DFT results

formula & space group & method & remark & K/G & longitudinal sound velocity v$_L$ [km/s] & v$_t$ [km/s] & mean acoustic wave velocity [km/s] & Debye temperature (Θ$_D$) [K] & amorphous limit of the lattice thermal conductivity [W m⁻¹ K⁻¹] \\
\hline
ZnS$_2$O$_7$ & P$\bar{1}$ & r2SCAN & - & 1.57 & 4.48 & 2.63 & 2.91 & 367 & 0.97 \\
Rh4CuZn5 & P4/mmm & r2SCAN & metallic, and in good metals electrons carry most of the heat & 2.37 & 5.26 & 2.73 & 3.06 & 386 & 1.1 \\